Simulation summary

scandium cobalt boride (Sc2CoB6) [Pbam, orthorhombic]
functional: r²SCAN
V/N: 9 A^3/atom

CaSmNiFeO6 [Pc, monoclinic]
functional: HSE06
remark: 4f moments left out
magnetization M: 0.5 μB/atom

Pt2Se3S [P-3m1, trigonal]
functional: r2SCAN+rVV10
incompressibility: 46 GPa

thallium iron bromide (TlFeBr3) [Pnma, orthorhombic]
functional: r2SCAN+U+rVV10
modulus of rigidity: 13.1 GPa
Young's modulus of elasticity: 34.1 GPa
Poisson's ratio ν: 0.30
ρ: 6.03 g/cm3
bulk modulus: 28.1 GPa
universal elastic anisotropy (A_U): 0.63

BaLaAuSeS2 [Cmcm]
functional: HSE06
calculated bandgap energy: 2.4 eV

platinum tin osmium sulfide (Pt7Sn8OsS8) [P1, triclinic]
functional: r²SCAN
modulus of rigidity: 61 GPa
Young's modulus of elasticity: 158 GPa

iron aluminum germanide (Fe4AlGe) [Pmc2_1, orthorhombic]
functional: r²SCAN
3d-projected local density of states at the Fermi level per eV per iron atom: 0.47
3p-projected local density of states at the Fermi level per eV per aluminum atom: 0.19
4s-projected local density of states at the Fermi level per eV per germanium atom: 0.033
4p-projected local density of states at the Fermi level per eV per germanium atom: 0.21

intermetallic KCo2In9 [P6/mmm, hexagonal]
functional: r²SCAN
unscreened Drude plasma energy: 2.55 eV
minimum unscreened plasma energy over polarizations: 2.45 eV
lowest plasmon excitation energy: 11.70 eV
negative of the ratio of the real to the imaginary part of the permittivity at 633 nm: 0.10
total solar absorptance of an opaque surface: 38 %
visible transmittance T_vis at a film thickness of 10 nm: 15 %

intermetallic Co3Al [Fm-3m, cubic]
functional: r2SCAN+SOC
magnetization M: 1.2 μB/atom

yttrium ruthenium silicide (Y3Ru4Si12) [Cmce, orthorhombic]
functional: PBEsol
superconducting pairing gap: 0.23 meV
relative spread of the superconducting gap: 39 %
London length λ_L: 120 nm
superconducting coherence length: 190 nm
phonon-enhanced Sommerfeld coefficient: 16 mJ/(K² mol of formula units)
N(E_F) for both spins: 0.23 per eV per atom

Rb4At3Br [Cmmm, orthorhombic]
functional: r2SCAN+rVV10
average electron effective mass: 0.31 mₑ

CrCl3·6H2O [R-3c, rhombohedral]
functional: r2SCAN+U+rVV10 shifted to the HSE06 gap
photon energy at which the direct absorption coefficient reaches 1 μm⁻¹: 5.22 eV
calculated excess of the optical onset over the energy gap: 0.18 eV
photon energy at which the direct absorption coefficient reaches 10 μm⁻¹: 5.90 eV
absorption coefficient at 589 nm from direct transitions: 0.00 per μm
ideal PCE at 0.5 μm absorber thickness (direct transitions only): 0.0 %

Ba3Lu4O9 [R3], Zr on Lu's site, site 3a at 0 0 0.3
functional: DD-RSH-CAM
remark: further charges may be stable
(0/1+) defect level above the top of the valence band: 5.50 eV
(0/1+) defect level below the bottom of the conduction band: 0.92 eV

TaNi2Te2Se [P2_1/m, monoclinic]
functional: r2SCAN+rVV10
elastic tensor component C11: 33.1 GPa
elastic tensor component C12: 25.8 GPa
elastic tensor component C13: 20.3 GPa
elastic tensor component C22: 86.9 GPa
elastic tensor component C23: 37.7 GPa
elastic tensor component C33: 97.0 GPa

Y4PTe3 [I4/mmm, tetragonal]
functional: r2SCAN+rVV10
average volume of yttrium atoms by Bader partitioning: 16.8 Å^3
average volume of phosphorus atoms by Bader partitioning: 34.1 Å^3
average volume of tellurium atoms by Bader partitioning: 39.7 Å^3

wollastonite (CaSiO3) [P-1, triclinic], H_{i}
functional: DD-RSH-CAM
(1-/1+) defect level above the top of the valence band: 6.35 eV
(1-/1+) defect level below the bottom of the conduction band: 2.70 eV

Ba4NiP2 [I-42d]
functional: r²SCAN
V/N: 33 A^3/atom

barium ruthenium oxide (Ba3Ru2O9) [R-3c, rhombohedral], (10-11) surface plane, O (out of BaO2) termination above BaO (out of BaO2) and O
functional: r²SCAN
local magnetic moment of the topmost Ru atoms: 0.71 μ_B

intermetallic TiAu2 [I4/mmm, tetragonal], +2.4% uniaxial strain along [100], other dimensions held
functional: PBEsol+DMFT
calculated bandgap energy: 0.0 eV

yttrium indium oxide (Y6In3O2) [I4/mmm, tetragonal], +2.4% biaxial strain in the (001) plane
functional: r²SCAN
out-of-plane strain normal to (001): -1.949 %

ZnSnTeO6 [P321, trigonal]
functional: r²SCAN
avg. on-site spring constant k of Zn: 104 N/m
avg. on-site spring constant k of Sn: 418 N/m
avg. on-site spring constant k of Te: 756 N/m
avg. on-site spring constant k of O: 245 N/m

hafnium zirconium nickel germanide (HfZr2Ni4Ge4) [Immm, orthorhombic]
functional: r²SCAN
magnitude of the Zr quadrupole coupling constant: 16.3 MHz
position of the highest-frequency peak in the zirconium NQR spectrum: 4.49 MHz
V_zz at the Ni nucleus: 1.05 ×10²¹ V/m²
Ni quadrupolar asymmetry parameter η_Q: 0.71
magnitude of the Ni quadrupole coupling constant: 4.11 MHz
position of the highest-frequency peak in the nickel NQR spectrum: 2.22 MHz

lanthanum gold arsenide (LaAuAs) [P6_3/mmc, hexagonal]
functional: SevenNet-l3i5 (machine-learned potential)
remark: doubtful: it relaxed to a cell whose proportions differ from the given one's by over 8%
frequency of the lowest Γ-point optical mode (negative values denote imaginary frequencies): -46.73 cm⁻¹

strontium zinc oxide (SrZn2O3) [Immm, orthorhombic]
functional: PBE0
formation enthalpy: -1.9 eV/atom

yttrium scandium oxide (YScO3) [P6_3cm, hexagonal], V_{O}, site 6c at 0.36 0 0.44
functional: r2SCAN with HSE06 band edges
remark: further charges may be stable
ZPL energy for hole capture by the +1 charge state: 3.33 eV
E_rel (h⁺ capture at q = +1): 1.06 eV
⟨ħω⟩ (h⁺ capture, initial q = +1): 52 meV
lower-bound estimate of the Huang–Rhys parameter S for hole trapping in charge state +1: 20.2
classical barrier ΔE_b for non-radiative hole capture in the +1 charge state: 1.22 eV
vertical emission energy for radiative hole capture by the +1 state: 2.27 eV

layered LiMoO2 [R-3m, rhombohedral], at 4 GPa
functional: HSE12s
frequency of the lowest Γ-point optical mode (negative values denote imaginary frequencies): 281.6 cm⁻¹

Ama2 Sr2GeSe4(100) on F-43m ScPtSb(110)
functional: r2SCAN+rVV10 with HSE06 band edges
valence band offset ΔE_v (positive if lower in the substrate): -2.13 eV
conduction band offset ΔE_c (positive if lower in the substrate): -0.27 eV

tin platinum sulfide (Sn3Pt2S10) [P-3m1, trigonal], neutral Sn_{i}, 45-atom cell
functional: vdW-DF
largest atomic spin magnetic moment: 0.000 μ_B

Pd3TaTeSe7 [Pm, monoclinic], +2.4% uniaxial strain along [001], other dimensions held
functional: rVV10
near-Fermi-level density of states (DOS, window half-width ≈ 0.4 eV): 0.430 states/eV per atom
strain-induced change in total energy: 2.937 meV atom⁻¹
axial stress under uniaxial loading (tensile positive): 1.769 GPa

C6H6N4O3Pb [P-1]
functional: r2SCAN+rVV10
number of electrons in occupied 6s states per Pb atom: 1.9
centre of gravity of the occupied Pb 6s states with respect to the top of the valence band: -5.52 eV
number of electrons in occupied 6p states per Pb atom: 1.0
centre of gravity of the occupied Pb 6p states with respect to the top of the valence band: -3.66 eV
number of electrons in occupied 2p states per C atom: 2.6
centre of gravity of the occupied C 2p states with respect to the top of the valence band: -5.38 eV

YbIn3 [Pm-3m]
functional: r²SCAN
reflectance at 450 nm: 79 %
reflectance at 550 nm: 80 %
reflectance at 633 nm: 80 %
reflectance at 650 nm: 80 %

sodium barium lanthanum sulfide (NaBa2LaS4) [P2/m, monoclinic]
functional: r2SCAN+rVV10
formation energy relative to the convex hull: 51 meV atom⁻¹
atomization energy per atom: 5.00 eV/atom
ρ: 4.08 g/cm3